| compound | symmetry | case | functional | remark | result |
|---|---|---|---|---|---|
| CoPtPd2 | I-4m2 | - | WC | - | average DOS within approximately ±0.2 eV of the Fermi level 1.155 states/eV per atom; mean carrier speed at the Fermi energy 3.068 10⁵ m/s; spin polarization near the Fermi level -45.18 %; largest local magnetic moment (spin contribution) 2.028 μB |
| Ir2SrSi2(100) surface | P4/nmm | 4.1 Å thin film | r2SCAN meta-GGA | doubtful | average DOS within approximately ±0.2 eV of the Fermi level 0.343 states/eV per atom |
| Ti4GaN2S | P-6m2 | - | DFT (PBEsol) | - | average DOS within approximately ±0.2 eV of the Fermi level 0.492 states/eV per atom; shear modulus (VRH average) 121.2 GPa; isotropic Young's modulus in the Voigt–Reuss–Hill (VRH) scheme 297.1 GPa; C11 320.3 GPa; C12 97.96 GPa; C13 114.9 GPa |
| RuTaN | P4/nmm | - | DFT (PBEsol) | - | average DOS within approximately ±0.2 eV of the Fermi level 0.701 states/eV per atom |
| Pt2PdMn3 | P3m1 | - | r²SCAN+rVV10 | not the ground state | average DOS within approximately ±0.2 eV of the Fermi level 0.647 states/eV per atom; spin polarization near the Fermi level -44.01 %; largest local magnetic moment (spin contribution) 4.085 μB |
| Ti2ZrO | Cmmm | - | HSE06 hybrid DFT | - | average DOS within approximately ±0.2 eV of the Fermi level 0.418 states/eV per atom; mean carrier speed at the Fermi energy 3.922 10⁵ m/s |
| Y4AsBiSb2 | Cmmm | -2.4% (001) biaxial strain | DFT (PBEsol) | - | average DOS within approximately ±0.2 eV of the Fermi level 0.163 states/eV per atom; ΔE vs. the undeformed cell 13.71 meV per atom; direction-averaged in-plane stress σip (positive for tension) -3.420 GPa |
| AuNi2In2 | I4mm | - | HSE06 hybrid DFT | doubtful: it relaxed to a cell whose proportions differ from the given one's by over 8% | average DOS within approximately ±0.2 eV of the Fermi level 0.428 states/eV per atom |
| Ru4V3Sc | P4/mmm | - | HSE06 hybrid DFT | - | average DOS within approximately ±0.2 eV of the Fermi level 0.699 states/eV per atom |
| Fe2CrCSn | P4/mmm | -2% (001) biaxial strain | HSE06 hybrid DFT | - | average DOS within approximately ±0.2 eV of the Fermi level 0.273 states/eV per atom; spin polarization near the Fermi level 13.43 %; largest local magnetic moment (spin contribution) 2.282 μB |
| NiIrLa | Imma | - | HSEsol | - | average DOS within approximately ±0.2 eV of the Fermi level 0.446 states/eV per atom |
| RuTe5 | Cmmm | - | r2SCAN meta-GGA | doubtful | average DOS within approximately ±0.2 eV of the Fermi level 0.600 states/eV per atom |